Simulation summary

When HfAgIn (space group Cmcm) is calculated with r2SCAN meta-GGA, the N_5d(EF) of Hf in states/(eV·Hf atom) is 0.72, the N_4d(EF) of Ag in states/(eV·Ag atom) is 0.045, the N_5s(EF) of In in states/(eV·In atom) is 0.038 and the N_5p(EF) of In in states/(eV·In atom) is 0.20. When a tin-on-silicon substitution (Sn_Si) in Sc3MnAl3Si2 (space group P31m) (sublattice concentration 1/6) is calculated with r2SCAN meta-GGA (remark: not the ground state), the lattice parameter a is 6.665 angstrom, the c lattice constant is 4.058 angstrom, the ⟨d⟩ from the doped site to its 9 NNs is 2.847 angstrom and the atomic volume change ΔΩ/Ω0 is 2.335 %. When Cu5Cr2O10 (space group P-1) is calculated with r²SCAN+U, the on-site magnetic moment m_Cr is -0.37 μB. We ran r2SCAN meta-GGA on the 193Ir Mössbauer spectrum of Sr2ZrIrO6 (space group P21/c) and found that its isomeric shift of iridium referred to Ir metal is -1.07 mm/s. We ran DFT (PBEsol) on the (110) surface of RbNbS3 (space group Cmc21) (12.2 Å film) and found that its E_vac − E_VBM is 4.56 eV. When RuSbP (space group Pmn21) is calculated with HSE06+SOC, the intrinsic a-axis conductivity normalised by the relaxation time τ at 300 K is 1.2e-05 ×10¹⁸ per Ω m s, the intrinsic a-axis conductivity normalised by the relaxation time τ at 600 K is 0.015 ×10¹⁸ per Ω m s, the intrinsic a-axis conductivity normalised by the relaxation time τ at 900 K is 0.23 ×10¹⁸ per Ω m s, the undoped electrical conductivity over relaxation time along the b axis at 300 K is 1.9e-05 ×10¹⁸ per Ω m s, the undoped electrical conductivity over relaxation time along the b axis at 600 K is 0.021 ×10¹⁸ per Ω m s and the undoped electrical conductivity over relaxation time along the b axis at 900 K is 0.29 ×10¹⁸ per Ω m s. When La2Au3ZnSi4 (space group P-4m2) is calculated with r2SCAN meta-GGA, the worst-axis ρ0λ is 48.9 ×10⁻¹⁶ Ω m². In the lab, unstrained Sc2Ge2O7 (C2/m) shows a refractive index of 1.847. When thortveitite-type Sc2Ge2O7 (space group C2/m) ((100)-plane biaxial strain: -0.75%) is calculated with HSE06+BSE, the lowest direct exciton binding energy is 0.898 eV, the energy of the first bright exciton is 5.540 eV and the BSE refractive index at 589 nm is 1.958. When Bi2TiTeO8 (space group P-1) is calculated with r2SCAN meta-GGA, the bulk modulus B is 95 GPa. When CuInSiTe4 (space group I-4) is calculated with r²SCAN+SOC (remark: The undoped crystal's own electrons and holes change the coefficient by 10 μV/K or more up to 10¹⁸ per cm³ at 900 K, and the second set's often at heavier doping and lower temperature too. Those values hang on the gap, and on giving electrons and holes the same relaxation time. r2SCAN usually makes a gap too narrow. HSE06 gives these bands a gap of 1.51 eV), the intrinsic thermopower at 600 K is -97 μV K⁻¹ and the intrinsic thermopower at 900 K is -123 μV K⁻¹. We ran r2SCAN meta-GGA on BaCa2Cu2Ge2 (space group R-3m) and found that its heat of formation is -0.47 eV/atom. We ran r²SCAN+rVV10 on NbOTe4Cl4 (space group P-1) and found that its avg. Bader vol. (Nb) is 10.3 Å^3, its avg. Bader vol. (O) is 14.7 Å^3, its avg. Bader vol. (Te) is 35.2 Å^3 and its avg. Bader vol. (Cl) is 30.0 Å^3.